Computed values

r2SCAN+SOC gives Hg2ZnCd3Se6 (P1) (remark: doubtful: it includes the strain energy of another functional's geometry) a mixing enthalpy with respect to Cc HgZn₂Se₃ and Cc HgCd₂Se₃ of 4.050 meV per atom.